DFT results

compound & space group & functional & remark & result \\
\hline
PbSn4Te5 & I4/m & r²SCAN & - & volume of the conventional unit cell 652.9 Å³; number of formula units Z 2; volume per atom 32.65 Å³ \\
MnCo2In & Fm-3m & HSE06 & doubtful & volume of the conventional unit cell (16 atoms) 247.4 Å³; volume per atom 15.46 Å³ \\
GeSbTe₃ & R3m & vdW-DF-cx & - & volume of the conventional unit cell (hexagonal axes) 436.6 Å³; number of atoms in the cell 15 \\
MoN & P6̄m2 & r²SCAN & - & volume of the conventional unit cell (Z = 3) 59.88 Å³ \\
CuPd₂Mn & P4/mmm & r²SCAN & - & volume of the conventional unit cell (4 atoms) 56.04 Å³ \\
LaMg₂PO₂ & I4/mmm & PBEsol & - & volume of the conventional unit cell (Z = 2) 195.5 Å³ \\
CsClF & I4/mmm & HSE06 & - & volume of the conventional unit cell (12 atoms) 354.4 Å³ \\
InS & I4/mmm & r²SCAN & - & volume of the conventional unit cell 178.6 Å³; number of atoms in the cell 8; volume per atom 22.33 Å³ \\